CaF2 (space group Fm-3m), Ca vacancy
functional: hybrid DFT (HSE06)
remark: the host may rearrange around v_Ca(+1); a lower state of v_Ca(+1) may be missing; shallow levels aren't counted
highest stable charge: 1 e

beta-molybdenum digermanide (space group I4/mmm, no. 139)
functional: DFT (r2SCAN)
density: 8.88 g/cm³
energy above competing phases: 47 meV/atom
cohesive energy: 4.56 eV/atom
states at Fermi level: 0.12 per eV per atom
experiment: density = 8.91 g/cm³ (β, MoSi2 type, calculated from X-ray cell)

CrI₂Cl (space group C2/m, no. 12)
functional: r²SCAN+U+rVV10
site moments (Cr): 2.92 μB
site moments (I): -0.10 μB

TlSbTe₂ (0001)/CaZnF₄ (112) interface
functional: r²SCAN+rVV10
work of separation: 0.297 J/m²
shortest distance across: 2.65 Å
interface dipole: -0.704 eV

YH₂Br (space group P3̄m1, no. 164)
functional: hybrid DFT (HSE06)
calculated least direct gap: 2.69 eV
calculated band gap with spin-orbit coupling: 2.38 eV

Cs2AgGdCl6 (space group Fm-3m)
functional: r²SCAN+rVV10
highest NQR line (Cl): 5.08 MHz

Rh₇Ir₂ (space group P3̄m1, no. 164)
functional: r²SCAN, for the best-conducting or the mean polarisation
energy of the lowest plasmon for the best-conducting or the mean polarisation: 9.17 eV

CaPbTi₂O₆ (space group Amm2, no. 38)
functional: r²SCAN with spin–orbit coupling
valence spin splitting: 13 meV
conduction spin splitting: 0.00 meV

Rh₆Be₅As (space group Cmmm, no. 65)
functional: DFT (r2SCAN)
field gradient Vzz (As): 1.64 ×10²¹ V/m²
field gradient's asymmetry (As): 0.16
quadrupole coupling size (As): 12.3 MHz
highest NQR line (As): 6.20 MHz

YHBrI (space group P63mc)
functional: HSE06+BSE
binding energy of the lowest direct exciton: 0.529 eV
energy of the lowest bright exciton: 3.771 eV
refractive index at 589 nm with excitons: 2.387

PtPd₃ (space group I4/mmm, no. 139)
functional: DFT (r2SCAN)
density: 14.26 g/cm³
mean distance to the nearest neighbour: 2.764 Å
lattice constant a: 3.922 Å
lattice constant c: 7.790 Å
shortest distance from Pt to another atom: 2.764 Å

ordered Zr₀.₂Ti₀.₈C (space group C2/m, no. 12)
functional: DFT (r2SCAN)
calculated band gap: 0.00 eV

Zn₂Cr₂O₇ (space group Cm, no. 8)
functional: r²SCAN+U
hole mass (normal to the bc plane): 1.6 m_e
hole mass (along c): 2.4 m_e
hole mass (along b): 7.0 m_e

SrF₂ (110)/cubic SrZrO₃ (110) interface
functional: r²SCAN+rVV10
work of separation: 0.934 J/m²
shortest distance across: 2.39 Å
interface dipole: -0.916 eV

Nb2Ru5Ge (space group Pbam)
functional: DFT (r2SCAN)
absorption of a small sphere in water (400 to 700 nm): 5.9 μm²/μm³
absorption of a small sphere in water (700 to 1350 nm): 3.2 μm²/μm³

YFeSi₂(100) (space group P2₁/m, no. 11), Y-terminated, with Si beneath
functional: DFT (r2SCAN)
outer atoms move out from slab middle (Y): -0.33 Å

K₂Hg₂PtCl₈ (space group C2/m, no. 12)
functional: r²SCAN+rVV10 shifted to the HSE06 gap
refractive index at 589 nm (at 16° from c): 1.87
refractive index at 589 nm (along b): 1.87
refractive index at 589 nm (at 34° from a): 2.07

Sc5Pd2Pt5 (space group C2/m)
functional: DFT (r2SCAN)
mean Bader basin volume (Sc): 10.0 Å³
mean Bader basin volume (Pd): 20.3 Å³
mean Bader basin volume (Pt): 23.4 Å³

Cu₆Sn₅ (110)/MoSi₂ (101) interface
functional: r²SCAN+rVV10
work of separation: 2.18 J/m²
shortest distance across: 2.19 Å
contact potential: -0.610 eV

Gd₃AgO₆ (space group P1̄, no. 2)
functional: r²SCAN shifted to the HSE06 gap
refractive index at 589 nm (at 37° from a): 2.07
refractive index at 589 nm (at 30° from c): 2.57
refractive index at 589 nm (at 21° from b): 2.70

chalcopyrite-type CuPN₂, substitutional Li impurity at the Cu site, chemical potentials set by the host's decomposition products
functional: r²SCAN with HSE06 band edges
formation energy with Fermi level at valence band top (charge +1): -0.02 eV
formation energy with Fermi level at valence band top (charge 0): 0.07 eV

BiB3O6 (space group P21)
functional: DFT (r2SCAN)
net magnetic moment: 0.00 μB per atom

SrAuSn (space group P4/nmm, no. 129), at the lattice parameters of SrRhSn
functional: BEEF-vdW
remark: doubtful: the average over energy may be far from the value at the Fermi level itself, and can even change the other way
density of states within about 0.2 eV of the Fermi level: 0.676 states/eV per atom

Cd₃In₂GaSb₃S₃ (space group Cm, no. 8)
functional: DFT (r2SCAN)
remark: doubtful: the gap is so narrow that the bands may be crossed or inverted
calculated band gap: 0.14 eV